## As₂BaSr₂ in P3̄m1, #164
r²SCAN results
cell volume: 182.5 Å³
number of formula units Z: 1
volume per atom: 36.51 Å³

## CuIn₂PS₂ in I4̄m2, #119
PET-MAD-S 1.6 (machine-learned potential) results
volume of the unit cell: 271.6 Å³
number of atoms in the cell: 12